Computed values

- Si2BAs (space group I-42d), holes: r²SCAN+SOC (remark: The undoped crystal's own electrons and holes change the coefficient by 10 μV/K or more up to 10¹⁸ per cm³ at 300 K, up to 10¹⁹ at 600 K and up to 10²⁰ at 900 K, and the second set's often at heavier doping and lower temperature too. Those values hang on the gap, and on giving electrons and holes the same relaxation time. r2SCAN usually makes a gap too narrow. HSE06 gives these bands a gap of 0.58 eV) peak thermoelectric power factor per relaxation time at 300 K 12 ×10¹⁰ W/(m K² s), peak thermoelectric power factor per relaxation time at 600 K 41 ×10¹⁰ W/(m K² s), peak thermoelectric power factor per relaxation time at 900 K 78 ×10¹⁰ W/(m K² s)
- Sr9In3N2 (space group P-3m1): r²SCAN net magnetic moment μ 0.00 Bohr magnetons per atom
- CaMg4Ge2 (space group P42/mnm): r²SCAN lightness (L*) 82, CIELAB a* (+ red, − green) -4, b* 2, chroma (C*_ab) 4
- Fd-3m TiW (100) [bcc (100)]/Fm-3m PbSe (100) interface: r²SCAN+rVV10 closest atomic contact across the interface 2.52 Å
- D019 WIr3 (space group P63/mmc), -0.8% biaxial strain in the (11-20) plane: PBEsol calculated energy gap 0.00 eV
- KNa2P3O9 (space group P-1): r²SCAN mean K on-site force constant 39 N/m, mean Na on-site force constant 45 N/m, mean P on-site force constant 1034 N/m, mean O on-site force constant 376 N/m
- ZrVCo (space group Imma): TPSS (remark: doubtful: it includes the strain energy of another functional's geometry) ΔH_mix relative to V2Co (I4/mcm) and Zr2Co (I4/mcm) -75.61 meV atom⁻¹
- Gd6FeBi2 (10-10) (space group P-62m), Gd-terminated, with Bi beneath: r²SCAN+rVV10 work function 3.34 eV
- Mg2Zn2SeTe3 (space group P-4m2): LDA volume per atom 28.5 Å3/atom
- Cr2Mn (0001) (space group P-3m1), 12.2 Å film: HSE06 (remark: doubtful) calculated energy gap 0.00 eV
- SrPd6Bi4 (space group P-6m2): r²SCAN electric field gradient (EFG) V_zz at strontium nuclei -2.49 ×10²¹ V/m², EFG asymmetry parameter η at the Sr site 0.00, absolute value of eQV_zz/h at the strontium nucleus 18.4 MHz, frequency of the uppermost Sr NQR line 3.07 MHz
- NbO(PO4) (space group Cc): r²SCAN E above hull 11 meV atom⁻¹, cohesive energy 6.11 eV/atom, mass density 3.76 g/cm3
- In2CrSe4 (space group Imma): r²SCAN+rVV10 magnetisation μ_0M 0.25 T, spin polarisation P(E_F) 42 %
- Ga0.65In0.35TaO4 (space group P2/c), substitutionally disordered alloy: r²SCAN E_mix 12.5 meV atom⁻¹, symmetric Margules parameter W 0.330 eV per shared site, mass density 8.23 g/cm3, relative volume deviation from Vegard's law 0.1 %
- TiTa4W3 (space group R3m): r²SCAN, with independent particles film extinction coefficient at 365 nm 2.64, film refractive index at 365 nm 3.06
- LaCuTa2O7Br (space group P4/mmm): r²SCAN E above hull 44 meV atom⁻¹, cohesive energy 6.50 eV/atom, mass density 7.08 g/cm3, ΔH_f (incl. SOC) -2.749 eV/atom